DFT results

MoV₂ in Fd3̄m by DFT (LDA) => cell volume V 324.6 Å³, number of formula units Z 8
rock-salt PbTe by DFT-PBEsol => cell volume V (8 atoms) 265.8 Å³
DyCuOTe in P4/nmm by DFT-r2SCAN => cell volume V (Z = 2) 148.1 Å³
Cd₂CuLa₆ in P6̄2m by DFT-PBEsol => cell volume V 262.2 Å³, number of formula units Z 1, volume per atom 29.13 Å³
BiN₉ in P1̄ by DFT-r2SCAN => cell volume V (Z = 2) 283.0 Å³
AgBr₆KPd in R3 by r2SCAN+rVV10 => cell volume V (hexagonal axes) 786.0 Å³, number of formula units Z 3
CoRu in R3̄m by DFT (LDA) (remark: doubtful) => cell volume V (hexagonal axes) 69.26 Å³, number of atoms in the cell 6
chalcostibite CuS₂Sb by CHGNet 0.3.0+D3(BJ) (machine-learned potential) (remark: doubtful: it relaxed to a cell whose proportions differ from the given one's by over 8%) => cell volume V (Z = 4) 314.0 Å³
L12 In₃Sc by DFT (LDA) => cell volume V 85.23 Å³, number of formula units Z 1, volume per atom 21.31 Å³
BrZr in C2/m by DFT-PBE => cell volume V 833.9 Å³, number of formula units Z 16, volume per atom 26.06 Å³
Ca₃Ni₂P₃ in Cmcm by DFT-r2SCAN => cell volume V 582.1 Å³, number of formula units Z 4
Cu₄Nb in I4/m by DFT-r2SCAN => cell volume V 128.3 Å³, number of atoms in the cell 10, volume per atom 12.83 Å³
Al₂Mg₃O₁₂Si₃ garnet by MS2 => cell volume V (Z = 8) 1494 Å³, volume per atom 9.340 Å³
H₆IrNaRa in F4̄3m by DFT-HSE06 => cell volume V (36 atoms) 505.2 Å³, volume per atom 14.03 Å³
Al₄AsPSb₂ in Cm by PET-OMAD-S (machine-learned potential) => cell volume V (16 atoms) 401.1 Å³
Au₆Si in P4/mmm by AM05 => cell volume V (7 atoms) 121.8 Å³